Within HSE06 with spin-orbit coupling where it matters, at 300 K, In2TiO5 (space group Pnma) (carriers: electrons) is found to have a m*_DOS,e (HSE06) of 0.32 m_e.